DFT results

PET-OMAD-S (machine-learned potential) gives tetragonal Ba₄Sr₄Ca₅ intermetallic (No. 87) a unit cell volume of 1284 Å³ and a number of formula units Z of 2.
HSE12 gives orthorhombic CdMg₃Se₄ (cadmium magnesium selenide) (No. 25) a unit cell volume of 214.1 Å³ and a number of formula units Z of 1.
PBE gives zinc oxide a unit cell volume of 49.40 Å³ and a number of formula units Z of 2.
r2SCAN gives monoclinic CaCdH₂O₂F₂ (No. 6) a unit cell volume (Z = 1) of 94.50 Å³.
PET-OMat-S (machine-learned potential) gives NaHS (P21/m) a unit cell volume of 105.2 Å³ and a number of atoms in the cell of 6.
r2SCAN predicts that tetragonal AcPtInSn₂ intermetallic (No. 99) has a unit cell volume of 263.2 Å³ and a number of formula units Z of 2.
MACE-MPA-0+D3(BJ) (machine-learned potential) gives rhombohedral NaBiZr₂O₆ (sodium bismuth zirconium oxide) (No. 146) a unit cell volume (hexagonal axes, Z = 3) of 416.8 Å³.
r²SCAN+rVV10 gives cubic KPu₃Cl₈ (potassium plutonium chloride) (No. 221) a unit cell volume of 323.9 Å³ and a number of formula units Z of 1.
MACE-MPA-0 (machine-learned potential) gives orthorhombic MgPb₂Sn₂S₅ (magnesium lead tin sulfide) (No. 44) a unit cell volume (Z = 2) of 492.2 Å³ and a volume per atom of 24.61 Å³.
r2SCAN gives tetragonal CaNi₃Al₂ intermetallic (No. 129) a unit cell volume of 202.9 Å³, a number of atoms in the cell of 12 and a volume per atom of 16.91 Å³.
r²SCAN+U gives BaCaMoF7 (P21/c) a unit cell volume of 603.6 Å³ and a number of formula units Z of 4.
PBE+U gives Gd12Mn6Sn (Im-3) a unit cell volume of 981.5 Å³ and a number of formula units Z of 2.